According to r2SCAN, CuMg2O3 (C2/m) (at 300 K) has a lattice thermal conductivity (κl) along [100] of 18 W m⁻¹ K⁻¹, a κ_lat (b axis) of 19 W m⁻¹ K⁻¹ and a c-axis lattice thermal conductivity of 16 W m⁻¹ K⁻¹.
At the r2SCAN level, NbCrB₄ (#191) shows a DOS at EF of 0.24 per eV per atom.